First-principles data

Crystal	Symmetry	Theory	Result
C6 Hg5 Zr8	P2/m	DFT-r2SCAN	unit cell volume (Z = 1) 331.4 Å³; volume per atom 17.44 Å³
As8Se3S9	P-1	HSE06+D3	unit cell volume 855.6 Å³; number of formula units Z 2; volume per atom 21.39 Å³
TaWAs2	Imm2	DFT-r2SCAN	unit cell volume (8 atoms) 134.1 Å³
Ni4 Pb1 Sc1	Cmmm	DFT-PBEsol	unit cell volume (12 atoms) 174.9 Å³; volume per atom 14.58 Å³
Co1 Fe1 Ni1 Pd1	Pmmm	DFT-PBEsol	unit cell volume 47.18 Å³; number of atoms in the cell 4; volume per atom 11.79 Å³
As1 Ca1 Cu1	P-62m	DFT-r2SCAN	unit cell volume 169.2 Å³; number of formula units Z 3
Au1 Cu1 La2	P4/mmm	r²SCAN+SOC	unit cell volume 102.0 Å³; number of atoms in the cell 4
Ge2 Ru2 Th1	I4/mmm	DFT-r2SCAN	unit cell volume 182.2 Å³; number of formula units Z 2
scheelite-type hafnium germanate	-	DFT-PBEsol	unit cell volume (24 atoms) 247.0 Å³; volume per atom 10.29 Å³
Ag1 Au1	Pmma	PET-OMAD-S (machine-learned potential)	unit cell volume (Z = 2) 67.21 Å³
Ta3NbPd8	C2/m	mBEEF	unit cell volume 365.5 Å³; number of formula units Z 2; volume per atom 15.23 Å³
In2 P4 Sr3	Pnnm	DFT-PBEsol	unit cell volume 469.4 Å³; number of formula units Z 2
HfIrPdIn	F-43m	rMS-RPBEl	unit cell volume (Z = 4) 274.7 Å³
Ag2 Ba1 Ge1 S4	I-42m	DFT-PBEsol	unit cell volume (16 atoms) 366.4 Å³
Cd1 Se1 Te1 Zn1	P3m1	DFT-HSE06	unit cell volume (12 atoms) 348.2 Å³
KZnP	P-6m2	DFT-PBEsol	unit cell volume (3 atoms) 71.37 Å³; volume per atom 23.79 Å³
Bi1 Ga1 Hf2 Ni2	I-42d	SevenNet-l3i5 (machine-learned potential)	unit cell volume 454.6 Å³; number of atoms in the cell 24
Bi2 O9 Si3	P6₃/m	DFT-r2SCAN	unit cell volume 385.8 Å³; number of atoms in the cell 28
Nb2 Rh1 Si2	P4/mbm	DFT-r2SCAN	unit cell volume (Z = 2) 149.1 Å³; volume per atom 14.91 Å³
fcc calcium	-	DFT-r2SCAN	unit cell volume (4 atoms) 172.6 Å³
BaSrGaGe	Amm2	r²SCAN+D3(BJ)-ATM+SOC	unit cell volume 255.4 Å³; number of atoms in the cell 8
Co4 Cu5 Ni1	Cm	DFT-PBEsol	unit cell volume 217.3 Å³; number of atoms in the cell 20
zinc-blende AlAs	F-43m	DFT (LDA)	unit cell volume 179.9 Å³; number of atoms in the cell 8
thortveitite-type lutetium pyrosilicate	-	DFT-HSE06	unit cell volume 277.6 Å³; number of atoms in the cell 22
Fe2 Mn1 Ru1	F-43m	DFT-r2SCAN	unit cell volume (Z = 4) 205.6 Å³; volume per atom 12.85 Å³
InGaAl2N4	P-42m	DFT-r2SCAN	unit cell volume 95.25 Å³; number of formula units Z 1; volume per atom 11.91 Å³
LiBa2O6I	Fm-3m	DFT-PBEsol	unit cell volume (40 atoms) 540.3 Å³
Cu2 Se3 Sn1 Te1 Zn1	Cm	HSEsol	unit cell volume (Z = 2) 381.6 Å³
Ti2Fe	Fd-3m	DFT-PBEsol	unit cell volume (Z = 32) 1358 Å³
Ag1 Cu1 Pd2	P6₃/mmc	DFT-r2SCAN	unit cell volume (Z = 2) 117.7 Å³; volume per atom 14.71 Å³
Ca1 Cs2 I6 Li2	C2/m	r²SCAN+rVV10	unit cell volume (Z = 2) 957.9 Å³
LaNbO₄ (lanthanum niobate)	P-4m2	MACE-MPA-0 (machine-learned potential)	unit cell volume (6 atoms) 76.53 Å³